DFT results

SevenNet-l3i5 (machine-learned potential) predicts that Al₄ZrC₄ in P3̄m1 has a conventional cell volume of 215.4 Å³ and a number of atoms in the cell of 18. PBEsol predicts that SnGe in P63mc has a conventional cell volume of 115.1 Å³ and a number of formula units Z of 2. PBE+U predicts that NiCo2O4 in Imma has a conventional cell volume of 277.2 Å³ and a number of atoms in the cell of 28. PET-MAD-S 1.6 (machine-learned potential) gives Cd₃HgS₃Se in P3m1 a conventional cell volume of 211.2 Å³ and a number of formula units Z of 1.